monoclinic Ti₃In₄Br₁₂ [Cm, no. 8] by r2SCAN+U+rVV10 shifted to the HSE06 gap => calculated optical absorption onset relative to Eg 0.06 eV, threshold energy for direct absorption of 10 per micrometer 1.81 eV, direct-transition absorption coefficient α(589 nm) 1.4 per μm, ideal solar cell efficiency η (thickness L = 0.5 μm, direct absorption) 14.1 %
ZrTaRu [Cmcm] by DFT (r2SCAN) => L* (CIELAB colour) 82, redness (a*) 0.00, CIELAB yellow-blue coordinate b* 4, CIE 1976 a,b chroma 4
cubic ZnIrRhHf [F4̄3m, no. 216] by DFT (r2SCAN) => imaginary part of the dielectric constant due to interband transitions at 0.5 eV 70, imaginary part of the dielectric constant due to interband transitions at 0.75 eV 60, imaginary part of the dielectric constant due to interband transitions at 1 eV 47, imaginary part of the dielectric constant due to interband transitions at 1.25 eV 40, imaginary part of the dielectric constant due to interband transitions at 1.5 eV 32, imaginary part of the dielectric constant due to interband transitions at 2 eV 16
Zr2InSb3 [P-4m2] by DFT (r2SCAN) => calculated band gap Eg 0.00 eV
monoclinic CrAc₂O₆ [C2/c, no. 15] by r2SCAN+U => crystal density 7.16 g/cm3, E_hull (compound itself excluded from the hull) -78 meV atom⁻¹
Ca8ZnSn2 [C2/m] by DFT (r2SCAN) => single-crystal elastic constant C11 40.6 GPa, single-crystal elastic constant C12 20.0 GPa, single-crystal elastic constant C13 15.7 GPa, single-crystal elastic constant C22 58.9 GPa, single-crystal elastic constant C23 20.0 GPa, single-crystal elastic constant C33 40.6 GPa
cubic AuIrV₆ [Pm3̄, no. 200] by DFT (r2SCAN) => ΔEf -0.31 eV per atom
orthorhombic CsN₂H₅ [Pnma, no. 62], conduction-band electrons by HSE06+SOC => thermopower at 300 K for a doping level of 1e+18 cm⁻³ -381 uV/K, thermopower at 300 K for a doping level of 1e+19 cm⁻³ -192 uV/K, thermopower at 300 K for a doping level of 1e+20 cm⁻³ -58 uV/K
monoclinic InTi₃N [C2/m, no. 12] by DFT (r2SCAN) (remark: metallic, and in good metals electrons carry most of the heat) => B/G 2.01, longitudinal elastic wave velocity (vl) 6.25 km s⁻¹, shear wave velocity 3.42 km s⁻¹, vm 3.82 km s⁻¹, Debye temperature 461 K, κph,min 1.2 W/mK
monoclinic GaSrBaGeN [P2₁/m, no. 11], p-type transport by r2SCAN+SOC (remark: The undoped crystal's own electrons and holes change the coefficient by 10 μV/K or more up to 10¹⁹ per cm³ at 300 K, up to 10²⁰ at 600 K and up to 10²⁰ at 900 K, and the second set's often at heavier doping and lower temperature too. Those values hang on the gap, and on giving electrons and holes the same relaxation time. r2SCAN usually makes a gap too narrow. HSE06 gives these bands a gap of 0.37 eV) => thermopower at 300 K for a doping level of 1e+18 cm⁻³ 169 uV/K, thermopower at 300 K for a doping level of 1e+19 cm⁻³ 244 uV/K, thermopower at 300 K for a doping level of 1e+20 cm⁻³ 107 uV/K, thermopower at 300 K for a doping level of 1e+21 cm⁻³ 11 uV/K
tetragonal MoW₄Cu₅Sr₁₀O₃₀ [I4/m, no. 87] by r2SCAN+U => number of electrons in occupied 3d states per Cu atom 9.1, occupied Cu 3d band center relative to the valence band maximum -3.42 eV, number of electrons in occupied 5d states per W atom 3.0, occupied W 5d band center relative to the valence band maximum -4.56 eV, number of electrons in occupied 4d states per Mo atom 3.3, occupied Mo 4d band center relative to the valence band maximum -4.60 eV
trigonal Mo₂W₄Ta₃ [P3̄m1, no. 164], (0001) surface plane, film thickness 16.5 Å by WC => WF 3.76 eV